DFT results

Formula; Symmetry; System; Functional; Remark; Result
As₂Pd; Pa3̄; electrons; r²SCAN + SOC; The undoped crystal's own electrons and holes change the coefficient by 10 μV/K or more up to 10²¹ per cm³ at 300 K, up to 10²¹ at 600 K and up to 10²¹ at 900 K, and the second set's often at heavier doping and lower temperature too. Those values, of which some even have their sign reversed, hang on the overlap, and on giving electrons and holes the same relaxation time. r2SCAN can close a real gap. HSE06 gives these bands no gap; "S at carrier concentration 1e+18 cm⁻³ and T = 300 K 12 μV/K; S at carrier concentration 1e+19 cm⁻³ and T = 300 K 12 μV/K; S at carrier concentration 1e+20 cm⁻³ and T = 300 K 9 μV/K; S at carrier concentration 1e+21 cm⁻³ and T = 300 K -20 μV/K"
F₂Na₂O₈SiU₂; I4₁/amd; holes; HSE06 + SOC; -; "S at carrier concentration 1e+18 cm⁻³ and T = 300 K 564 μV/K; S at carrier concentration 1e+19 cm⁻³ and T = 300 K 368 μV/K; S at carrier concentration 1e+20 cm⁻³ and T = 300 K 192 μV/K; S at carrier concentration 1e+21 cm⁻³ and T = 300 K 77 μV/K"
GeInTe₃; R3̄; electrons; HSE06 + SOC; -; "S at carrier concentration 1e+18 cm⁻³ and T = 300 K -420 μV/K; S at carrier concentration 1e+19 cm⁻³ and T = 300 K -263 μV/K; S at carrier concentration 1e+20 cm⁻³ and T = 300 K -133 μV/K; S at carrier concentration 1e+21 cm⁻³ and T = 300 K -33 μV/K"
Ba₇Bi₄O; C2/m; holes; HSE06 + SOC; -; "S at carrier concentration 1e+18 cm⁻³ and T = 300 K 620 μV/K; S at carrier concentration 1e+19 cm⁻³ and T = 300 K 422 μV/K; S at carrier concentration 1e+20 cm⁻³ and T = 300 K 229 μV/K; S at carrier concentration 1e+21 cm⁻³ and T = 300 K 58 μV/K"
S₄Sn₃; C2/m; holes; r²SCAN + SOC; The undoped crystal's own electrons and holes change the coefficient by 10 μV/K or more up to 10¹⁸ per cm³ at 600 K and up to 10¹⁹ at 900 K, and the second set's often at heavier doping and lower temperature too. Those values, of which some even have their sign reversed, hang on the gap, and on giving electrons and holes the same relaxation time. r2SCAN usually makes a gap too narrow. HSE06 gives these bands a gap of 0.73 eV; "S at carrier concentration 1e+18 cm⁻³ and T = 300 K 404 μV/K; S at carrier concentration 1e+19 cm⁻³ and T = 300 K 215 μV/K; S at carrier concentration 1e+20 cm⁻³ and T = 300 K 83 μV/K; S at carrier concentration 1e+21 cm⁻³ and T = 300 K 49 μV/K"
Sr3MoO6; P21/c; holes; HSE06 + SOC; The holes are so heavy that they may hop rather than move in bands, which the calculation assumes; "S at carrier concentration 1e+18 cm⁻³ and T = 300 K 773 μV/K; S at carrier concentration 1e+19 cm⁻³ and T = 300 K 574 μV/K; S at carrier concentration 1e+20 cm⁻³ and T = 300 K 376 μV/K; S at carrier concentration 1e+21 cm⁻³ and T = 300 K 178 μV/K"
antiperovskite Li3OBr; Pm-3m; electrons; HSE06 + SOC; -; "S at carrier concentration 1e+18 cm⁻³ and T = 300 K -494 μV/K; S at carrier concentration 1e+19 cm⁻³ and T = 300 K -299 μV/K; S at carrier concentration 1e+20 cm⁻³ and T = 300 K -125 μV/K; S at carrier concentration 1e+21 cm⁻³ and T = 300 K -37 μV/K"
BeKO₄P; Pna2₁; holes; HSE06 + SOC; -; "S at carrier concentration 1e+18 cm⁻³ and T = 300 K 665 μV/K; S at carrier concentration 1e+19 cm⁻³ and T = 300 K 467 μV/K; S at carrier concentration 1e+20 cm⁻³ and T = 300 K 273 μV/K; S at carrier concentration 1e+21 cm⁻³ and T = 300 K 104 μV/K"
La4Zr3O12; P-1; holes; HSE06 + SOC; -; "S at carrier concentration 1e+18 cm⁻³ and T = 300 K 739 μV/K; S at carrier concentration 1e+19 cm⁻³ and T = 300 K 541 μV/K; S at carrier concentration 1e+20 cm⁻³ and T = 300 K 344 μV/K; S at carrier concentration 1e+21 cm⁻³ and T = 300 K 153 μV/K"
olivine AsLiMgO₄; -; electrons; r²SCAN + SOC; -; "S at carrier concentration 1e+18 cm⁻³ and T = 300 K -405 μV/K; S at carrier concentration 1e+19 cm⁻³ and T = 300 K -214 μV/K; S at carrier concentration 1e+20 cm⁻³ and T = 300 K -69 μV/K"
O₂Si; Cc; holes; HSE06 + SOC; -; "S at carrier concentration 1e+18 cm⁻³ and T = 300 K 732 μV/K; S at carrier concentration 1e+19 cm⁻³ and T = 300 K 534 μV/K; S at carrier concentration 1e+20 cm⁻³ and T = 300 K 338 μV/K; S at carrier concentration 1e+21 cm⁻³ and T = 300 K 151 μV/K"
FePTa; Pnma; holes; r²SCAN + SOC; The undoped crystal's own electrons and holes change the coefficient by 10 μV/K or more up to 10²¹ per cm³ at 300 K, up to 10²¹ at 600 K and up to 10²¹ at 900 K, and the second set's often at heavier doping and lower temperature too. Those values, of which some even have their sign reversed, hang on the overlap, and on giving electrons and holes the same relaxation time. r2SCAN can close a real gap. HSE06 gives these bands no gap; "S at carrier concentration 1e+18 cm⁻³ and T = 300 K -5 μV/K; S at carrier concentration 1e+19 cm⁻³ and T = 300 K -5 μV/K; S at carrier concentration 1e+20 cm⁻³ and T = 300 K -5 μV/K; S at carrier concentration 1e+21 cm⁻³ and T = 300 K -5 μV/K"
Al₂B₂O₇Sr; R3̄c; electrons; r²SCAN + SOC; -; "S at carrier concentration 1e+18 cm⁻³ and T = 300 K -414 μV/K; S at carrier concentration 1e+19 cm⁻³ and T = 300 K -222 μV/K; S at carrier concentration 1e+20 cm⁻³ and T = 300 K -72 μV/K"
AlGaMgTe₄; I4̄; holes; HSE06 + SOC; -; "S at carrier concentration 1e+18 cm⁻³ and T = 300 K 506 μV/K; S at carrier concentration 1e+19 cm⁻³ and T = 300 K 315 μV/K; S at carrier concentration 1e+20 cm⁻³ and T = 300 K 150 μV/K; S at carrier concentration 1e+21 cm⁻³ and T = 300 K 46 μV/K"
BaO₄SiZn; P6₃; electrons; HSE06 + SOC; -; "S at carrier concentration 1e+18 cm⁻³ and T = 300 K -384 μV/K; S at carrier concentration 1e+19 cm⁻³ and T = 300 K -198 μV/K; S at carrier concentration 1e+20 cm⁻³ and T = 300 K -69 μV/K"
BiF₅Sr; C2/c; electrons; HSE06 + SOC; -; "S at carrier concentration 1e+18 cm⁻³ and T = 300 K -699 μV/K; S at carrier concentration 1e+19 cm⁻³ and T = 300 K -500 μV/K; S at carrier concentration 1e+20 cm⁻³ and T = 300 K -302 μV/K; S at carrier concentration 1e+21 cm⁻³ and T = 300 K -110 μV/K"